Simulation summary

Within r2SCAN+rVV10, cubic Sc$_{3}$InN(110) deposited on monoclinic HfS$_{3}$(001) (remark: this method failed a lab check: work of separation) is found to have a work of interfacial separation of 2.26 J/m2.
Within r2SCAN+rVV10, Immm Nb3B4(001) on Fm-3m YP(100) is found to have a work of interfacial separation of 2.41 J/m2, a shortest interatomic distance across the interface of 2.54 Å and a ΔΦ (Nb$_{3}$B$_{4}$ relative to YP) of 0.18 eV.
Within r2SCAN+rVV10, cubic Cu(111) deposited on rhombohedral LiTaO$_{3}$(11-20) (remark: this method failed a lab check: work of separation) is found to have a work of interfacial separation of 0.960 J/m2.
Within r2SCAN+rVV10, rhombohedral Sb$_{2}$TeSe$_{2}$(0001) deposited on tetragonal SrO$_{2}$(001) is found to have a work of interfacial separation of 0.35 J/m2 and a shortest interatomic distance across the interface of 3.31 Å.
Pm-3n V3Si(100) on Fm-3m Cs2TeCl6(100) was studied in r2SCAN+rVV10 (remark: this method failed a lab check: work of separation), where its work of interfacial separation equals 0.56 J/m2.
monoclinic Ni$_{3}$Sn$_{4}$(001) deposited on orthorhombic MoO$_{3}$(100) was studied in r2SCAN+rVV10 (remark: this method failed a lab check: work of separation), where its work of interfacial separation equals 0.90 J/m2.
Within r2SCAN+rVV10, the Ta(110)/Hf-terminated SrHfO$_{3}$(010) interface (remark: this method failed a lab check: a work of adhesion's change between two substrates) is found to have a work of separation (WoS) of 1.93 J/m2, a work of adhesion W$_{ad}$ (at most 2γ_metal) of 1.93 J/m2 and an equilibrium contact angle of 109 deg.
Within r2SCAN+rVV10, cubic Mg$_{2}$Sn(111) deposited on trigonal SiO$_{2}$(01-11), lattice match 4 is found to have a work of interfacial separation of 0.973 J/m2, a shortest interatomic distance across the interface of 1.88 Å and an interfacial dipole energy of -0.635 eV.